CaMg₅GaSn [C2/c] by OFR2 -> unit cell volume (Z = 4) 757.6 Å³, volume per atom 23.68 Å³
Mg₃Hf₂ [R3̄m] by TM -> cell volume (hexagonal axes, 15 atoms) 331.7 Å³
wurtzite aluminum nitride by r²SCAN -> unit-cell volume (Z = 2) 41.54 Å³, volume per atom 10.38 Å³
GeZrO4 [P-4m2] by GGA-PBEsol -> unit-cell volume 63.31 Å³, number of formula units Z 1
Ca₃YHf₂As₆ [C2/m] by GGA-PBEsol -> conventional cell volume (Z = 2) 549.9 Å³
rutile (titanium dioxide) by MACE-MPA-0 (machine-learned potential) -> volume of the conventional unit cell (Z = 2) 64.08 Å³
antifluorite lithium oxide by AFQMC -> cell volume V 96.50 Å³, number of formula units Z 4, volume per atom 8.042 Å³
rock salt barium oxide [Fm3̄m] by r²SCAN -> cell volume (8 atoms) 172.9 Å³